First-principles data

| crystal | symmetry | theory | result |
|---|---|---|---|
| Co2TiSi | Fm-3m | DFT (LDA) | unit cell volume 177.6 Å³; number of formula units Z 4 |
| TaCrB2 | Amm2 | DFT-r2SCAN | cell volume (8 atoms) 78.56 Å³; volume per atom 9.820 Å³ |